Computed values

Rb2Na2SiO4 (Pbca) by r²SCAN => distance to the convex hull 0.0 meV atom⁻¹, cohesive energy (E_coh) 4.41 eV per atom, density 3.46 g/cm³
monoclinic C4H4ClNOS (P2_1/c, monoclinic) by r2SCAN+rVV10 => distance to the convex hull 354 meV atom⁻¹, cohesive energy (E_coh) 4.52 eV per atom, density 1.69 g/cm³
CsHgNiCl6 (C2) by r2SCAN+U+rVV10 => distance to the convex hull 130 meV atom⁻¹, density 3.59 g/cm³, ΔH_f (incl. SOC) -1.029 eV per atom
orthorhombic BaK4H6 (Cmcm, orthorhombic) by r²SCAN => distance to the convex hull 40 meV atom⁻¹, cohesive energy (E_coh) 2.11 eV per atom, density 2.05 g/cm³
orthorhombic Ca5Si2Te2 (Cmce, orthorhombic) by r2SCAN+rVV10 => distance to the convex hull 0.0 meV atom⁻¹, cohesive energy (E_coh) 4.06 eV per atom, density 3.43 g/cm³, ΔH_f (incl. SOC) -1.199 eV per atom
BiCrUO6 (P-31c) by r2SCAN+U => distance to the convex hull 40 meV atom⁻¹, density 7.96 g/cm³
triclinic C18H9N5 (P-1, triclinic) by r2SCAN+rVV10 => distance to the convex hull 274 meV atom⁻¹, cohesive energy (E_coh) 5.61 eV per atom, density 1.51 g/cm³
monoclinic Cd2K2OSe2 (C2/m, monoclinic) by r2SCAN+rVV10 => distance to the convex hull 31 meV atom⁻¹, cohesive energy (E_coh) 3.01 eV per atom, density 4.59 g/cm³
K3LiP2O7 (C2221) by r²SCAN => distance to the convex hull 0.0 meV atom⁻¹, cohesive energy (E_coh) 4.86 eV per atom, density 2.64 g/cm³
SrCuBe2F8 (C2/m) by r²SCAN => distance to the convex hull 44 meV atom⁻¹, cohesive energy (E_coh) 4.95 eV per atom, density 3.57 g/cm³
triclinic C22H30MgO10 (P-1, triclinic) by r2SCAN+rVV10 => distance to the convex hull 152 meV atom⁻¹, cohesive energy (E_coh) 4.75 eV per atom, density 1.44 g/cm³
monoclinic ZrSeS (P2_1/m, monoclinic) by r2SCAN+rVV10 => distance to the convex hull 2 meV atom⁻¹, cohesive energy (E_coh) 5.60 eV per atom, density 4.59 g/cm³
rhombohedral TaIr3Ba4O12 (R-3m, rhombohedral) by r²SCAN => distance to the convex hull 0.0 meV atom⁻¹, cohesive energy (E_coh) 5.86 eV per atom, density 9.01 g/cm³, ΔH_f (incl. SOC) -2.290 eV per atom
CaAsO3 (P1) by r²SCAN => distance to the convex hull 116 meV atom⁻¹, cohesive energy (E_coh) 4.88 eV per atom, density 3.75 g/cm³
monoclinic Cu3Ag2Cl8 (C2/m, monoclinic) by r2SCAN+U => distance to the convex hull 27 meV atom⁻¹, density 3.93 g/cm³
rhombohedral SnIn2CaCl6 (R3, rhombohedral) by r2SCAN+rVV10 => distance to the convex hull 73 meV atom⁻¹, cohesive energy (E_coh) 3.44 eV per atom, density 3.39 g/cm³, ΔH_f (incl. SOC) -1.553 eV per atom
tetragonal SnHg2Se4 (I-4, tetragonal) by r2SCAN+rVV10 => distance to the convex hull 12 meV atom⁻¹, cohesive energy (E_coh) 2.57 eV per atom, density 7.05 g/cm³, ΔH_f (incl. SOC) -0.329 eV per atom [observed: density = 7.13 g/cm³ (thiogallate (defect chalcopyrite), calculated from lattice parameters, X-ray)]
Mg4NF5 (C2/m) by r²SCAN => distance to the convex hull 93 meV atom⁻¹, cohesive energy (E_coh) 4.63 eV per atom, density 3.05 g/cm³
triclinic C17H15NO5 (P-1, triclinic) by r2SCAN+rVV10 => distance to the convex hull 330 meV atom⁻¹, cohesive energy (E_coh) 5.02 eV per atom, density 1.49 g/cm³
monoclinic Pu4PI5 (C2/m, monoclinic) by r2SCAN+rVV10 => distance to the convex hull 19 meV atom⁻¹, cohesive energy (E_coh) 3.93 eV per atom, density 7.83 g/cm³, ΔH_f (incl. SOC) -1.285 eV per atom
orthorhombic V3MgO7 (Pnma, orthorhombic) by r2SCAN+U => distance to the convex hull 30 meV atom⁻¹, density 3.65 g/cm³
orthorhombic CoSbP (Pbca, orthorhombic) by r²SCAN => distance to the convex hull 43 meV atom⁻¹, cohesive energy (E_coh) 3.86 eV per atom, density 7.24 g/cm³, ΔH_f (incl. SOC) -0.303 eV per atom
EuMg2Bi2 (P-3m1) by r2SCAN+rVV10 => distance to the convex hull 0.0 meV atom⁻¹, cohesive energy (E_coh) 2.95 eV per atom, density 6.67 g/cm³, ΔH_f (incl. SOC) -0.696 eV per atom
monoclinic C14H18MgO6 (P2_1/c, monoclinic) by r2SCAN+rVV10 => distance to the convex hull 167 meV atom⁻¹, cohesive energy (E_coh) 4.80 eV per atom, density 1.52 g/cm³